DFT results

- MgTaIrZn (F-43m): r2SCAN unit cell volume (16 atoms) 248.3 Å³
- TaPtSi (Pnma): LDA unit cell volume 176.0 Å³, number of formula units Z 4
- Ca2C12HF (P-6m2): r2SCAN unit cell volume 162.9 Å³, number of atoms in the cell 16
- Ta3Nb2CrC6 (P3m1): r2SCAN conventional cell volume (12 atoms) 130.6 Å³, volume per atom 10.88 Å³
- Nb6PtAu (Pm-3): PET-OMAD-S (machine-learned potential) cell volume (8 atoms) 136.8 Å³, volume per atom 17.10 Å³
- NbW3S8 (Pmm2): rev-vdW-DF2 conventional cell volume (12 atoms) 218.4 Å³
- B2 HfOs: SCAN unit-cell volume 33.32 Å³, number of formula units Z 1
- Tl2Y4Cu4S9 (C2/m): r2SCAN volume of the conventional unit cell 812.4 Å³, number of formula units Z 2
- Ir2HgGa (P4/mmm): r2SCAN unit cell volume 62.35 Å³, number of formula units Z 1
- YbB12 (Fm-3m): r2SCAN unit-cell volume 416.0 Å³, number of formula units Z 4
- rock-salt CaTe (Fm-3m): LAK conventional cell volume 268.8 Å³, number of formula units Z 4
- K3Pu2ZrS6 (C2/m): r2SCAN+rVV10 volume of the unit cell 608.2 Å³, number of atoms in the cell 24
- Hf3SnC4 (Pm): r2SCAN unit cell volume (Z = 1) 111.3 Å³, volume per atom 13.91 Å³
- tetragonal HfO2: MS2 unit cell volume 65.68 Å³, number of atoms in the cell 6
- Pr3HfAs2F7 (P-3m1): r2SCAN volume of the conventional unit cell 416.5 Å³, number of atoms in the cell 26
- Pb2PH (P3m1): PET-OMat-S (machine-learned potential) volume of the conventional unit cell (Z = 1) 103.3 Å³